DFT results

1. monoclinic Nb3La2Si4 [P21/c]: r2SCAN resistivity times mean free path along worst axis 42.2 ×10⁻¹⁶ Ω m²